Simulation summary

Compound & Symmetry & System & Method & Bulk modulus [GPa] \\
\hline
TaGa3 & I4/mmm & - & DFT-PBEsol & 142 \\
scandium gold silicide (ScAuSi) & F-43m, No. 216 & - & PET-OMAD-S (machine-learned potential) & 123 \\
zirconium iron silicide (Zr$_{2}$Fe$_{3}$Si) & P6$_{3}$/mmc, No. 194 & - & DFT-r2SCAN & 146 \\
sinoite (disilicon dinitride oxide) & - & under 4 GPa & DFT-PBEsol & 107 \\
Zr$_{2}$SrBaO$_{3}$N$_{2}$ & P4/nmm, No. 129 & - & DFT-r2SCAN & 139 \\
GeSiC$_{2}$ & P-4m2, No. 115 & - & DFT-PBEsol & 204 \\
MgZnTe2 & R3m & - & PET-OMAD-S (machine-learned potential) & 40 \\
TaNiB2 & Pnma & - & DFT-r2SCAN & 295 \\